Crystal, Space group, Case, Functional, Remark, Result
triclinic C16H11N3, "P-1, #2", at p = 4 GPa, SCC-DFTB+LJ (tight binding), doubtful, directional harmonic mean hole mass ⟨1/mh*⟩⁻¹ 7.154 m0
trigonal As1 Ga4 In2 Sb5, "P3m1, #156", "Se_{Sb} (site 3 of 5), 1 out of 15", BEEF-vdW, doubtful: it includes the strain energy of another functional's geometry, energy of substitution -0.7 eV
silica(100) [I-42d]/tetragonal AlGaAs2(100) [zincblende (110)] stack, -, -, r²SCAN+rVV10, -, smallest cross-interface atomic separation 1.73 Å
triclinic C18H14N4, "P-1, #2", -, DFT-HSE06, -, calculated band-gap energy 3.7 eV
tetragonal Cu1 In2 Li1 Te4, "I-4, #82", (102) surface plane, DFT-r2SCAN, -, E_surf 0.4 J m-2
monoclinic Al1 Lu3 O9 Si1 Yb1, "P2_1/c, #14", -, DFT-r2SCAN, with spin-orbit coupling, energy above the convex hull of competing phases 42 meV per atom
monoclinic Cm2SCl4, "C2/c, #15", -, DFT-r2SCAN, -, Bader basin volume averaged over Cm sites 18.9 Å³; ⟨V_Bader⟩(S) 25.7 Å³; ⟨V_Bader⟩(Cl) 27.3 Å³
monoclinic C1 Co2 Ge1 Si1 Y2, "Cm, #8", -, DFT-r2SCAN, -, elastic constant C11 238 GPa; elastic constant C12 49.9 GPa; elastic constant C13 56.1 GPa; elastic constant C22 238 GPa; elastic constant C23 104 GPa; elastic constant C33 206 GPa
HfZr2Pd, P4/mmm, -, DFT-r2SCAN, -, reflectivity (450 nm) 52 %; reflectivity (550 nm) 64 %; reflectivity (633 nm) 66 %; reflectivity (650 nm) 66 %
orthorhombic Ca1 Cr1 F7 Sr1, "Pnma, #62", -, DFT-HSE06, -, calculated band-gap energy 5.9 eV
Fe15Ge, Cmmm, -, r²SCAN with spin–orbit coupling, -, μ₀M_spin 2.40 T
triclinic Ge4 S3 Se1, "P-1, #2", "Fe_{Ge}, 2i site at (0.38, 0.25, 0.88)", r²SCAN+rVV10 with HSE06 band edges, further charges may be stable, number of unpaired spins in charge state 0 4; number of unpaired spins in charge state -1 3; number of unpaired spins in charge state -2 4; number of unpaired spins in charge state -3 3
L12 Ni3Fe, "Pm-3m, #221", -, DFT-r2SCAN, -, lowest ω_opt(Γ) (< 0 if imaginary) 215.6 cm⁻¹
BaHf(BO3)2, R-3c, -, a fit to the RPA's screening (on r²SCAN's bands), -, screening wave vector 1.40 Å⁻¹
rhombohedral Br6 Hf1 In2, "R-3, #148", -, r²SCAN+rVV10, -, density of states effective mass for electrons 2.8 m0; NC (300 K) 1.2e+20 cm^-3; CB1–CB2 separation 0.02 eV; hole effective mass 1.2 m0; valence-band density-of-states effective mass 3.2 m0; valence band effective density of states Nv at 300 K 1.4e+20 cm^-3
VSn2, P6222, -, BEEF-vdW, -, density of states within about 0.2 eV of the Fermi energy 0.650 states/eV per atom; electron spin polarization in an energy window around EF 14.41 %; highest spin moment of any atom 0.915 μ_B; relative total energy (P6422 phase taken as zero) 0.00 meV per atom